| Crystal | Space group | Theory | Result |
|---|---|---|---|
| Cu2Y2Li | P4/mbm | DFT (PBEsol) | unit cell volume 205.6 Å³; number of formula units Z 2 |
| Mg2SnO4 | P-3m1 | SevenNet-l3i5 (machine-learned potential) | unit cell volume (Z = 2) 174.8 Å³ |